Computed values

We ran HSE on Li2LaS3 in P-3m1 and found that its conventional cell volume (6 atoms) is 124.0 Å³ and its volume per atom is 20.67 Å³.
We ran r²SCAN on Ag1 Mo2 O6 in No. 59 and found that its cell volume V (18 atoms) is 254.7 Å³ and its volume per atom is 14.15 Å³.
We ran r²SCAN on BaThAt6 in P-31c and found that its unit cell volume is 921.8 Å³, its number of formula units Z is 2 and its volume per atom is 57.61 Å³.
When Cd1 Cu2 S2 Se2 Zr1 in No. 42 is calculated with GGA-PBEsol, the unit cell volume (Z = 4) is 706.7 Å³ and the volume per atom is 22.09 Å³.
When FrBiMgTe3 in P21/m is calculated with r2SCAN+rVV10, the unit-cell volume is 488.5 Å³ and the number of formula units Z is 2.
We ran GGA-PBEsol on Li2 Mg1 Pb1 in No. 194 and found that its unit cell volume is 176.8 Å³ and its number of formula units Z is 2.
We ran MACE-MPA-0 (machine-learned potential) on FePd6Ru in P4/mmm and found that its volume of the unit cell (Z = 1) is 119.0 Å³.
We ran PET-OMAD-S (machine-learned potential) on Au6 Sn1 Ti1 in No. 12 and found that its cell volume (Z = 2) is 280.2 Å³ and its volume per atom is 17.51 Å³.
We ran rMS-RPBEl on strontium orthosilicate in No. 139 and found that its unit cell volume is 174.7 Å³ and its number of formula units Z is 2.
When Ag3 Co3 Cu1 Rh1 in No. 115 is calculated with GGA-PBEsol, the cell volume is 106.6 Å³, the number of formula units Z is 1 and the volume per atom is 13.32 Å³.
We ran r2SCAN+U on olivine-type CaMnSiO$_4$ and found that its unit-cell volume (Z = 4) is 358.1 Å³ and its volume per atom is 12.79 Å³.
When silver bismuth sulfide in No. 166 is calculated with r²SCAN, the unit cell volume (hexagonal axes) is 267.5 Å³ and the number of atoms in the cell is 12.
We ran GGA-PBEsol on Ca2Ag in P-62m and found that its unit cell volume is 264.3 Å³, its number of atoms in the cell is 9 and its volume per atom is 29.37 Å³.
We ran r²SCAN on germania in No. 15 and found that its unit cell volume (Z = 16) is 630.7 Å³.
When TaNb2O3 in P4/mmm is calculated with r²SCAN, the conventional cell volume (Z = 1) is 74.82 Å³.
When In1 Se1 Tl1 in No. 12 is calculated with GGA-PBEsol, the unit cell volume (12 atoms) is 343.4 Å³.
When Ni1 Pt1 Te2 in No. 160 is calculated with DFT-LDA, the unit cell volume (hexagonal axes, Z = 3) is 247.7 Å³ and the volume per atom is 20.64 Å³.
When Al3 Mo1 Ru4 in No. 123 is calculated with DFT-LDA, the unit-cell volume (Z = 1) is 105.8 Å³.
When Mn2 Na1 O11 P3 in No. 15 is calculated with r²SCAN, the unit cell volume (68 atoms) is 786.8 Å³.
When As1 K3 O9 Ta2 in No. 164 is calculated with r²SCAN, the volume of the conventional unit cell is 176.9 Å³ and the number of formula units Z is 1.
We ran PET-OMAD-S (machine-learned potential) on N2 Ti1 V1 in No. 166 and found that its unit cell volume (hexagonal axes) is 106.1 Å³ and its number of formula units Z is 3.
We ran r²SCAN on Pd1 Pt1 Sr4 in No. 123 and found that its unit cell volume (Z = 1) is 202.6 Å³.
We ran DFT-LDA on O1 Sc3 Zn1 in No. 221 and found that its unit cell volume is 77.73 Å³ and its number of formula units Z is 1.
We ran r²SCAN on Ge1 Nb3 V2 in No. 11 and found that its cell volume (Z = 8) is 770.4 Å³.
We ran r²SCAN on Ge1 Si5 Y4 in No. 12 and found that its volume of the conventional unit cell is 405.7 Å³, its number of formula units Z is 2 and its volume per atom is 20.29 Å³.
When H4 O9 P2 V1 in No. 130 is calculated with r2SCAN+U, the conventional cell volume is 631.7 Å³, the number of atoms in the cell is 64 and the volume per atom is 9.870 Å³.
When Al1 Sn3 Zr5 in No. 193 is calculated with r²SCAN, the volume of the conventional unit cell is 387.6 Å³ and the number of formula units Z is 2.
When titanium dioxide in No. 152 is calculated with MACE-MPA-0 (machine-learned potential), the unit cell volume (Z = 3) is 177.5 Å³.
We ran rev-vdW-DF2 on Zr2Si4C3Ge3 in P3m1 and found that its volume of the unit cell (Z = 1) is 197.4 Å³.
When Al5P2As2Sb in Imm2 is calculated with PET-MAD-S 1.6 (machine-learned potential), the unit cell volume (20 atoms) is 462.5 Å³.
When Ru1 Ta2 V3 in No. 166 is calculated with r²SCAN, the unit cell volume (hexagonal axes) is 270.0 Å³ and the number of atoms in the cell is 18.
We ran r²SCAN on Na3Ag3P2 in R-3m and found that its unit cell volume (hexagonal axes, 24 atoms) is 532.8 Å³.